La3SbI3 [I4_132] was studied in r2SCAN+rVV10 (remark: metallic, and in good metals electrons carry most of the heat), where its B/G ratio equals 2.17, its longitudinal sound velocity equals 3.01 km/s, its transverse elastic wave velocity vt equals 1.61 km/s, its average acoustic velocity equals 1.80 km/s, its Debye temperature equals 159 K and its minimum lattice contribution to the thermal conductivity equals 0.31 W/mK.

Within r2SCAN, LiGaSiO4 [Pna2_1] is found to have an electron Fröhlich parameter αe of 1.85, an electron-polaron binding energy Eb of 152 meV, a conduction-band polaron mass of 0.69 m0 and a ⟨ħω_LO⟩ of 80 meV.

Hole transport in La2Si2O7 [C2/m] was studied in r2SCAN with spin–orbit coupling, where its absolute Seebeck coefficient S(T = 300 K) at doping level N = 1e+18 cm⁻³ equals 682 uV/K, its absolute Seebeck coefficient S(T = 300 K) at doping level N = 1e+19 cm⁻³ equals 485 uV/K, its absolute Seebeck coefficient S(T = 300 K) at doping level N = 1e+20 cm⁻³ equals 292 uV/K and its absolute Seebeck coefficient S(T = 300 K) at doping level N = 1e+21 cm⁻³ equals 127 uV/K.

Within r2SCAN, ordered Ca0.5Sr0.5O2 [C2/m] (under an applied pressure of 12 GPa) is found to have an atomic volume of 11.8 Å3/atom.

Within r2SCAN+rVV10, KBiTeS [P2_1/m] is found to have a net magnetic moment μ of 0.00 μ_B/atom.

Within HSE06, CsGaAl2Cl8 [R-3] is found to have a calculated E_gap of 5.42 eV.

Within rev-vdW-DF2, Ta2W2S3Se5 [Cm] is found to have an E_f of -0.82 eV atom⁻¹.

Within r2SCAN+rVV10, La6As2Se3S [C2/m] is found to have a spectral reflectance R(λ) at 450 nm of 24 %, a spectral reflectance R(λ) at 550 nm of 18 %, a spectral reflectance R(λ) at 633 nm of 9 % and a spectral reflectance R(λ) at 650 nm of 8 %.